Computed values

With r2SCAN+rVV10, we obtain for Rb₂SeS₂ (Cmc2₁) a mean atomic volume of 30 Å^3/atom. With GW (G₀W₀@r2SCAN), we obtain for GaSbO₄ (C2/m) (+2.25% shear, axes [010] and [001]) a theoretical smallest valence-to-conduction band gap at the same k-point of 3.915 eV. Calculations on VFe₉Al₂ (P4/mmm) with r2SCAN (remark: elastically unstable) yield a stiffness coefficient c11 of 149 GPa, a stiffness coefficient c12 of 203 GPa, a stiffness coefficient c13 of 142 GPa, a stiffness coefficient c33 of 193 GPa, a stiffness coefficient c44 of 58.0 GPa and a stiffness coefficient c66 of 151 GPa. With r2SCAN+rVV10, we obtain for C11H16O5 (P-1) a dNN(H–O) of 1.02 Å, a dNN(C–H) of 1.09 Å and a dNN(C–O) of 1.21 Å. With r2SCAN+U+rVV10, we obtain for the (101) surface of CoPO3F·3H2O (P-1) (ending in 2 H (out of OH2) over O, FH, O (out of OH2) and OH, from the bulk band edges) a surface electron affinity (EA) of 2.7 eV. With r2SCAN + SOC, we obtain for negative charge carriers (e⁻) in Ag₄HfTe₄ (I4̄2m) a S at carrier concentration 1e+18 cm⁻³ and T = 600 K of -677 uV/K, a S at carrier concentration 1e+19 cm⁻³ and T = 600 K of -479 uV/K, a S at carrier concentration 1e+20 cm⁻³ and T = 600 K of -283 uV/K and a S at carrier concentration 1e+21 cm⁻³ and T = 600 K of -103 uV/K. With SOGGA, we obtain for LiTlCl₂ (Cmcm) ((010) in-plane biaxial strain of -3%) an orientationally averaged electronic relative permittivity εr,∞ of 3.819 and an orientationally averaged refractive index in the long-wavelength limit of 1.954. Calculations on spinel HgIn₂S₄ with r2SCAN yield a phonon thermal conductivity κph in the direction where it is highest, from the Boltzmann equation with r2SCAN at 300 K of 1.59 W/(m·K). Calculations on Y on Cu's site in BaYCuTe3 (Cmcm) with HSE06 (remark: further charges may be stable) yield a charge-state transition level (+/2+) referenced to the VBM of 1.04 eV, a charge-state transition level (+/2+) under the CBM of 0.12 eV, a charge-state transition level (0/+) referenced to the VBM of 1.13 eV and a charge-state transition level (0/+) under the CBM of 0.03 eV. Calculations on the (0 0 1) face of Y₆NiBr₁₀ (P1̄) (8.3 Å thick film) with r2SCAN+rVV10 yield a surface electron affinity (EA) of 3.2 eV. Calculations on NdGdCu2O2S2 (P4mm) with r2SCAN shifted to the HSE06 gap yield a n(0) of 2.51, a high-frequency dielectric constant of 6.28, a refractive index at 589 nm of 2.65, a static electronic birefringence of 0.107, a double refraction for 589 nm light of 0.143 and an Abbe number Vd of 13. Calculations on Y2MgRhO6 (P21/c) with r2SCAN yield a b-axis hole effective mass of 3.5 m₀, a hole effective mass at 14 degrees from the crystallographic a direction of 7.3 m₀ and a hole effective mass at 14 degrees from the direction perpendicular to the ab plane of 24 m₀. With r2SCAN, we obtain for Sc₄CoIr (C2/c) an electronic density of states N(EF) with SO coupling of 0.63 per eV per atom and a cohesive energy Ec including the spin-orbit interaction of 4.99 eV/atom. With r2SCAN, we obtain for SrCu₂Ga (C2/m) a lowest optical phonon frequency at Γ (imaginary shown as negative) of 69.13 cm^-1. With r2SCAN+rVV10 shifted to the HSE06 gap, we obtain for C16H20Cl2N4O4 (C2) a n(0) of 1.76, a high-frequency dielectric constant of 3.09, a refractive index at 589 nm of 1.80, a static electronic birefringence of 0.349, a double refraction for 589 nm light of 0.405 and an Abbe number Vd of 22. With MS0, we obtain for Ag₂GeSSe₂ (Cmc2₁) (remark: doubtful: it includes the strain energy of another functional's geometry) an E_form of -0.2 eV/atom. With r2SCAN+rVV10, we obtain for Rb₃Tl₂InCl₆ (C2/m) a formation energy relative to the convex hull of 53 meV per atom, an atomisation energy per atom of 3.15 eV/atom, a crystal density of 4.09 g cm⁻³ and an energy of formation including the spin-orbit interaction of -1.647 eV/atom. Calculations on Pb3SSe2 (P-3m1) with PET-OMAD-S (machine-learned potential) (remark: without LO-TO splitting) yield a maximum zone-center phonon frequency (no LO-TO splitting) of 180 cm^-1. With r2SCAN+U, we obtain for MgMnGaO4 (P4122) a compression modulus of 179 GPa. With r2SCAN shifted to the HSE06 gap, we obtain for PdZrF6 (R-3) a n(0) of 1.55, a high-frequency dielectric constant of 2.42, a refractive index at 589 nm of 1.57, a static electronic birefringence of 0.016, a double refraction for 589 nm light of 0.018 and an Abbe number Vd of 41. With BEEF-vdW, we obtain for scheelite HfGeO₄ an isotropic shear modulus of 92.3 GPa, an aggregate Young's modulus of 241 GPa, an isotropic Poisson's ratio of 0.307, an elastic modulus C11 of 398 GPa, an elastic modulus C12 of 161 GPa and an elastic modulus C13 of 125 GPa. With r2SCAN+U, we obtain for AgNiF5 (C2/c) an effective mass of electrons of 5.10 m₀. Calculations on Fm-3m TiC(100) on P-3m1 MgCl2(0001) with r2SCAN+rVV10 yield a minimum atom–atom distance between film and substrate of 3.12 Å and an interface dipole of 0.60 eV. With r2SCAN, we obtain for Sr₂MgAg₂ (C2/m) an interband contribution to ε2 at 0.5 eV of 96, an interband contribution to ε2 at 0.75 eV of 52, an interband contribution to ε2 at 1 eV of 31, an interband contribution to ε2 at 1.25 eV of 21, an interband contribution to ε2 at 1.5 eV of 15 and an interband contribution to ε2 at 2 eV of 7.7.